Simulation summary

Q: What does r²SCAN+D3(BJ) give for BaB2HfO6 in R-3c?
A: The hole mass (harmonic mean over directions) is 4.489 m_e.

Task: estimate the PET-OMAD-S (machine-learned potential) result for IrIn6 in P4/mmm ((001) biaxial strain, ε_∥ = -3%, ε_⊥ = 0).
Answer: lowest optical phonon at the zone centre (negative if imaginary) 35.49 cm⁻¹